DFT results

| Crystal | Space group | Case | expt. | Theory | Remark | Result |
|---|---|---|---|---|---|---|
| Mn$_6$NiGaN$_2$ | No. 225 | - | - | r²SCAN | - | DOS at E$_F$ 0.28 per eV per atom |
| InGaZnO$_4$ (IGZO) | No. 10 | W$_{\mathrm{In}}$-H$_{\mathrm{i}}$ pair, an ordered alloy | - | HSE06 | shallow levels aren't counted | q$_{min}$ (most negative stable charge) 2 e |
| delta′-niobium nitride | - | Rh$_{\mathrm{Nb}}$, 1 in 18 | - | r²SCAN | - | substitutional energy 3.9 eV |
| VCrAs4 | Cm | - | - | r²SCAN | metallic, and in good metals electrons carry most of the heat | bulk/shear modulus ratio 1.15; longitudinal elastic wave velocity (v$_l$) 5.45 km/s; transverse sound velocity 3.46 km/s; mean acoustic wave velocity 3.80 km/s; Debye characteristic temperature 448 K; amorphous limit of the lattice thermal conductivity 1.1 W/(m·K) |
| Pnnm FeAs$_2$(010)/R-3c Ga$_2$O$_3$(0001) | - | - | - | r2SCAN+rVV10 with HSE06 band edges | - | ΔE$_v$ (FeAs$_2$ relative to Ga$_2$O$_3$) 1.37 eV; ΔE$_c$ (FeAs$_2$ relative to Ga$_2$O$_3$) -1.95 eV |
| C$_{12}$H$_{14}$BiBr$_5$N$_2$ | No. 4 | - | - | r2SCAN+rVV10 | - | average QTAIM charge of N -1.35 e; average QTAIM charge of H 0.12 e; average QTAIM charge of Bi 1.54 e; average QTAIM charge of C 0.22 e; average QTAIM charge of Br -0.63 e |
| Tl3Sr2PaSe6 | C2/m | - | - | r2SCAN+rVV10 | - | first-neighbor distance r(Pa–Se) 2.78 Å; first-neighbor distance r(Sr–Se) 3.08 Å; first-neighbor distance r(Tl–Se) 3.23 Å |
| BaRh$_2$Bi$_2$ | No. 70 | - | - | r2SCAN+rVV10 | - | Fermi-level DOS including spin-orbit effects 0.63 per eV per atom |
| I4/mcm Zr$_2$Ni(211) on top of Pm-3m Pd$_3$Sn(100) | - | - | - | r2SCAN+rVV10 | - | ideal work of separation 4.52 J/m²; shortest interatomic distance across the interface 2.53 Å; contact potential difference (CPD) -1.31 eV |
| ZrHf2Se5S | Cm | - | - | HSE06+D3(BJ) | doubtful: it includes the strain energy of another functional's geometry | ΔH$_f$ -1.6 eV atom⁻¹ |
| V$_8$Pt | No. 139 | - | - | r²SCAN | - | DOS at E$_F$ 0.99 per eV per atom |
| amorphous Fe–Zr–Si alloy (67 at.% Fe, 19 at.% Zr and 14 at.% Si) | - | - | - | r²SCAN | a learned potential made the glass | density (d) 6.988 g cm⁻³; mean coordination 12.31; avg. bond length 2.694 Å; energy of formation -0.094 eV atom⁻¹ |
| Sc$_2$Cu$_7$ | No. 166 | - | - | r²SCAN | - | K$_0$ 128 GPa |
| BaMg$_3$Ag | No. 11 | - | - | r²SCAN | - | modulus of rigidity (G) 10.1 GPa; Young's modulus of elasticity 27.3 GPa; Poisson coefficient 0.35; theoretical density 3.81 g cm⁻³; bulk modulus 29.8 GPa; universal anisotropy index A^U 3.2 |
| Mg$_2$MnPd$_5$ | No. 55 | - | - | r²SCAN | - | first-neighbor distance r(Mn–Pd) 2.61 Å; first-neighbor distance r(Mg–Pd) 2.68 Å |
| Am$_5$S$_6$ | No. 12 | - | - | r2SCAN+rVV10 | - | saturation magnetisation μ_0M_s 1.37 T; spin polarisation at the Fermi level 100 % |
| Tl$_3$InO$_3$ | No. 11 | - | - | r2SCAN+rVV10 | - | energy separation between the two highest valence bands 0.00 eV |
| anti-CdI2-type Ti2O | P-3m1 | - | density 5 g/cm³ (hexagonal, X-ray density) | r²SCAN | - | zero-point volume expansion 0.66 % of volume; V(300 K) 12.23 Å³ per atom; theoretical density at a temperature of 300 K 5.06 g cm⁻³; bulk modulus K$_0$ in the static approximation 197 GPa; inverse compressibility at 0 K 192 GPa; inverse compressibility at 300 K 190 GPa |
| LaRh$_2$CoGa$_4$ | No. 166 | (11-20) surface, 6.2 Å film | - | HSE06 | - | density of electronic states g(E) within roughly 0.2 eV on either side of the Fermi level 0.433 states/eV per atom |
| ThRu | No. 63 | - | - | r²SCAN | - | resistivity–mean free path product along the worst axis 34.6 ×10⁻¹⁶ Ω m² |
| trirutile zinc tantalate | - | Ta$_{\mathrm{Zn}}$ | - | r2SCAN with HSE06 band edges | - | triple donor level (3+/2+) above E$_v$ 3.65 eV; triple donor level (3+/2+) below E$_c$ 0.82 eV |
| CuIn$_5$Se$_8$ | No. 111 | - | - | r2SCAN+rVV10 | - | effective mass of electrons 0.13 m_0 |
| SrZnSb$_2$ | No. 62 | - | - | r2SCAN+rVV10 | - | ΔH$_f$ -0.7 eV atom⁻¹ |
| YScZn$_6$ | No. 123 | - | - | r²SCAN | metallic, and in good metals electrons carry most of the heat | electronic thermal conductivity κ$_e$ at 300 K estimated using the Wiedemann-Franz law 43 W/(m·K); bulk/shear modulus ratio 2.21; longitudinal elastic wave velocity (v$_l$) 4.52 km/s; transverse sound velocity 2.40 km/s; mean acoustic wave velocity 2.68 km/s; Debye characteristic temperature 313 K; amorphous limit of the lattice thermal conductivity 0.79 W/(m·K) |
| ordered W$_{0.25}$Mo$_{0.75}$Se$_2$ | No. 187 | -0.75% uniaxial strain along [11-20] | - | GFN1-xTB (tight binding) | doubtful: it relaxed to a cell whose proportions differ from the given one's by over 8% | lowest zone-center optical phonon frequency (negative if imaginary) 12.14 cm⁻¹ |
| R-3m KNdS$_2$(0001)/I4/mmm Ca$_2$ZnN$_2$(001) | - | - | - | r2SCAN+rVV10 with HSE06 band edges | 4f levels left out | ΔE$_v$ (KNdS$_2$ relative to Ca$_2$ZnN$_2$) -0.90 eV; ΔE$_c$ (KNdS$_2$ relative to Ca$_2$ZnN$_2$) 0.58 eV |
| AgP$_3$Se$_6$ | No. 5 | - | - | r2SCAN+SOC | The undoped crystal's own electrons and holes change the coefficient by 10 μV/K or more up to 10¹⁸ per cm³ at 900 K, and the second set's often at heavier doping and lower temperature too. Those values hang on the gap, and on giving electrons and holes the same relaxation time. r2SCAN usually makes a gap too narrow. HSE06 gives these bands a gap of 1.38 eV | S$_{undoped}$(600 K) with DOS scattering 119 μV/K; S$_{undoped}$(900 K) with DOS scattering 85 μV/K |
| Cd3BeTe4 | P-43m | In on Cd's site | - | DD-RSH-CAM | further charges may be stable | transition level (+/-) above E$_v$ 2.09 eV; transition level (+/-) below E$_c$ 0.36 eV |
| Cs$_2$ZrI$_4$Cl$_2$ | No. 12 | - | - | r2SCAN+rVV10 | - | main component V$_{zz}$ of the EFG tensor at Cs -1.49 ×10²¹ V/m²; EFG asymmetry (Cs) 0.84; Cs quadrupolar coupling magnitude 0.123 MHz; frequency of the uppermost Cs NQR line 0.024 MHz; main component V$_{zz}$ of the EFG tensor at Zr -9.42 ×10²¹ V/m²; EFG asymmetry (Zr) 0.07 |
| Ba$_3$Ir$_2$O$_9$ | No. 167 | - | - | r2SCAN+SOC | - | magnetocrystalline anisotropy energy per unit volume 15.4 MJ/m³; anisotropy energy E$_{ani}$ 9.8 meV per magnetic atom |
| K2Ga2As2O7 | Imm2 | - | - | r²SCAN | - | average QTAIM atomic volume of K 22.3 Å³; average QTAIM atomic volume of Ga 9.4 Å³; average QTAIM atomic volume of As 20.7 Å³; average QTAIM atomic volume of O 17.5 Å³ |
| Bi$_6$Ti$_3$TeO$_{18}$ | No. 1 | Al$_{\mathrm{Ti}}$, site 1a at 0.19 0.05 0.42, in the growth that favours it most | - | r2SCAN with HSE06 band edges | further charges may be stable | defect formation energy of the +1 charge state for E$_F$ at the valence band edge 1.00 eV; defect formation energy of the -1 charge state for E$_F$ at the valence band edge 2.37 eV |